Simulation summary

At the PBEsol level, Ga4GeO4 in I-4 shows a lowest zone-center optical phonon frequency (negative if imaginary) of 108.4 1/cm. At the PET-OMat-S (machine-learned potential) level, PbGe4S2Se3 in R3m, #160 shows a lowest zone-center optical phonon frequency (negative if imaginary) of 31.76 1/cm. According to r2SCAN+D3(BJ), NbMoSSe3 in P3m1 has a lowest zone-center optical phonon frequency (negative if imaginary) of 24.28 1/cm. According to r2SCAN, LiPd2Ni9 in P-3m1, #164 (fixed LiPd2Cu9 cell) has a lowest zone-center optical phonon frequency (negative if imaginary) of 95.93 1/cm. At the r2SCAN level, CdZn5SSe5 in Cm, #8 (under +3.6% shear between [001] and [010]) shows a lowest zone-center optical phonon frequency (negative if imaginary) of 39.48 1/cm. At the r2SCAN+D3(BJ) level, ZnBeSe2 in I-42d, #122 shows a lowest zone-center optical phonon frequency (negative if imaginary) of 89.59 1/cm, a mean high-frequency relative permittivity of 6.006, a static refractive index n(0) averaged over directions of 2.451 and a double refraction (n_e − n_o) of -0.033. According to r2SCAN, W8Pd in I4/mmm, #139 has a lowest zone-center optical phonon frequency (negative if imaginary) of 78.54 1/cm. According to HSE06+D3, 1T-SnSe2 in P-3m1 (+1.12% shear strain between [11-20] and [0001]) has a lowest zone-center optical phonon frequency (negative if imaginary) of 117.9 1/cm. At the PBEsol level, Ti3Cu in Pm-3n shows a lowest zone-center optical phonon frequency (negative if imaginary) of 131.7 1/cm. According to PET-OMAD-S (machine-learned potential), GeHfO3 in P21/m, #11 has a lowest zone-center optical phonon frequency (negative if imaginary) of 71.23 1/cm. At the PBEsol level, PbFCl-type SrFBr shows a lowest zone-center optical phonon frequency (negative if imaginary) of 90.94 1/cm, an orientation-averaged phonon thermal conductivity at room temperature of 2.772 W/m-K, a lattice thermal conductivity κ_⊥ (normal to c) at room temperature of 3.233 W/m-K, a κ_ph ∥ c at room temperature of 1.852 W/m-K and an isotropic average of the lattice thermal conductivity tensor at room temperature in the absence of isotopic disorder of 2.788 W/m-K. According to HSE06, YNiHgGe2 in I-4m2, #119 has a lowest zone-center optical phonon frequency (negative if imaginary) of 33.33 1/cm.